Computed values

beta-Ga2O3 (C2/m), interstitial Cu, in the growth that favours it most
functional: r2SCAN with HSE06 band edges
energy of formation for net charge +2 with the electron chemical potential at the VBM: -1.58 eV
energy of formation for net charge +1 with the electron chemical potential at the VBM: -0.30 eV
energy of formation for net charge 0 with the electron chemical potential at the VBM: 3.85 eV

La3Ga2Al3 (Cmcm, orthorhombic)
functional: r2SCAN meta-GGA
bare Drude plasma energy: 2.32 eV
lowest bare plasma energy over all polarisations: 1.80 eV
lowest bulk plasmon energy: 12.62 eV
absorptance averaged over the solar spectrum in the opaque limit: 47 %
visible light transmittance of a 10 nm film: 27 %
hyperbolic bandwidth: 0.00 eV

HfTi2Ni2 (C2/m), (40-3) surface, no spin
functional: r2SCAN meta-GGA
work function Φ: 3.41 eV

AlSiO3 (P-31m, trigonal)
functional: r2SCAN meta-GGA
ratio of bulk to shear moduli (K/G): 1.73
longitudinal wave velocity: 9.65 km s⁻¹
transverse speed of sound: 5.52 km s⁻¹
average elastic wave velocity vm: 6.13 km s⁻¹
ΘD: 827 K
κph,min: 2.4 W/mK

orthorhombic caesium calcium iodide (Pnma, orthorhombic)
functional: r2SCAN+rVV10
I a-axis RMS displacement at 298 K: 0.194 Å
rms displacement u_rms of I along [010] at T = 298 K: 0.186 Å
I c-axis RMS displacement at 298 K: 0.198 Å

zinc monoxide (ZnO), +1% uniaxial strain along [11-20]
functional: LDA (VWN)
calculated minimum direct band gap: 0.739 eV
measured: unstrained ZnO (wurtzite, P63mc): band gap 3.35 eV (300 K, direct)

Li2CeAgBi2 (P-3m1, trigonal)
functional: r2SCAN meta-GGA
Li-site Vzz: 0.017 ×10²¹ V/m²
EFG asymmetry (Li): 0.01
absolute value of eQV_zz/h at the lithium nucleus: 0.017 MHz
max. NQR freq. (Li): 0.008 MHz
Ag-site Vzz: -0.98 ×10²¹ V/m²
EFG asymmetry (Ag): 0.00

TlPrIn2I6 (R3, rhombohedral)
functional: r2SCAN+rVV10 shifted to the HSE06 gap
refractive index extrapolated to infinite wavelength: 2.25
ε∞: 5.05
index of refraction at 589 nm: 2.42
long-wavelength Δn: 0.080
double refraction for 589 nm light: 0.122
Abbe's number: 8.1

Ga4GeSb2Te (I-42m), Sb vacancy
functional: r2SCAN+rVV10 with HSE06 band edges
remark: further charges may be stable
(+/-) CTL above the VBM: 0.24 eV
(+/-) CTL below the CBM: 0.67 eV
(-/2-) CTL above the VBM: 0.71 eV
(-/2-) CTL below the CBM: 0.20 eV
(2-/3-) CTL above the VBM: 0.72 eV
(2-/3-) CTL below the CBM: 0.19 eV

Nb6CoGa2 (P-62m, hexagonal)
functional: r2SCAN meta-GGA
ρλ along the worst axis: 29.4 ×10⁻¹⁶ Ω m²

amorphous Si17B37N31H15 (at.%, 2.636 g/cc)
functional: r2SCAN+rVV10
remark: a learned potential made the glass
harmonic lattice specific heat CV at 100 K: 0.180 J/g·K
harmonic lattice specific heat CV at 150 K: 0.356 J/g·K
harmonic lattice specific heat CV at 200 K: 0.537 J/g·K
harmonic lattice specific heat CV at 250 K: 0.706 J/g·K
harmonic lattice specific heat CV at 300 K: 0.858 J/g·K
harmonic lattice specific heat CV at 400 K: 1.10 J/g·K

Zr3Te(110)/NaInSe2(10-14) contact
functional: r2SCAN+rVV10 with HSE06 band edges
remark: this method failed a lab check: a barrier's change between two metals on one substrate
ΦBn: -0.24 eV
ΦBp: 2.02 eV

weberite-type Dy3TaO7 (C222_1, orthorhombic)
functional: r2SCAN meta-GGA
remark: signs depend on the cell's orientation
r41 (ionic): 0.66 pm/V
r63 (ionic): -0.51 pm/V
r52 (ionic): 0.03 pm/V

ScHfV2O6 (P1, triclinic)
functional: r2SCAN+U
maximum integrated spin magnetization within an atomic sphere: 2.09 Bohr magnetons

C12H20N6O8S2Zn (C2/m, monoclinic)
functional: r2SCAN+rVV10
minimum O–H interatomic distance: 0.98 Å
minimum C–H interatomic distance: 1.08 Å
minimum C–N interatomic distance: 1.18 Å
minimum O–N interatomic distance: 1.29 Å
minimum C–S interatomic distance: 1.62 Å
minimum Zn–N interatomic distance: 2.07 Å

La4Ni3Au (Pmm2, orthorhombic)
functional: r2SCAN meta-GGA
Drude plasma energy ħΩ_p: 3.98 eV
root mean square (RMS) electron velocity on the Fermi surface: 4.30 ×10⁵ m/s
ρλ: 14.2 ×10⁻¹⁶ Ω m²
minimum plasma frequency: 3.23 eV
maximum plasma energy ħω_p: 4.48 eV
resistivity × MFP along the best axis: 10.9 ×10⁻¹⁶ Ω m²

hafnium fluoride (HfF4) (I4_1/amd, tetragonal)
functional: r2SCAN with spin–orbit coupling
SOC-induced valence-band spin splitting: 0.00 meV
valence-band spin-splitting constant: 0.00 eV Å
spin splitting of the conduction band: 0.00 meV
linear spin-splitting coefficient of the conduction band: 0.00 eV Å

BiCuIrO6 (Pc, monoclinic)
functional: r2SCAN+U
AFM–PM transition temperature TN: 71 K
mean-field critical temperature: 124 K
Curie–Weiss temperature: -81 K
magnon bandwidth W: 73 meV
maximum magnon velocity v_max: 14 km s⁻¹
smallest spin wave velocity: 5.5 km s⁻¹

Ga2AlAsSb2 (P3m1, trigonal), on the lattice of Ga2AlPSb2
functional: PET-OMat-S (machine-learned potential)
softest optical mode frequency at q = 0 (negative if unstable): 39.75 cm-1

KPbMnBr5 (C2/c, monoclinic)
functional: HSE06 hybrid DFT
maximum absolute local magnetic moment on Mn (atomic-sphere integration): 4.43 Bohr magnetons

Zn2GeSiN4 (I-4, tetragonal), V_N
functional: DD-RSH-CAM
remark: further charges may be stable
(3+/+) CTL above the VBM: 1.09 eV
(3+/+) CTL below the CBM: 3.50 eV
(+/0) CTL above the VBM: 3.57 eV
(+/0) CTL below the CBM: 1.01 eV
(0/-) CTL above the VBM: 4.06 eV
(0/-) CTL below the CBM: 0.53 eV

Li3AcAs2 (P-3m1, trigonal)
functional: HSE06 hybrid DFT
V/N: 20.3 Å^3/atom

Ti5Nb2O14 (Cmmm, orthorhombic)
functional: r2SCAN+U
Ti 3d contribution to N(EF) in states per eV per Ti atom: 0.40
Nb 4d contribution to N(EF) in states per eV per Nb atom: 0.35
O 2p contribution to N(EF) in states per eV per O atom: 0.013

Pd3InBi2 (Cmcm)
functional: r2SCAN meta-GGA
Bi 6s orbital occupancy per atom: 1.8
mean energy of the filled bismuth 6s states measured from the Fermi level: -11.07 eV
Bi 6p orbital occupancy per atom: 3.1
mean energy of the filled bismuth 6p states measured from the Fermi level: -3.22 eV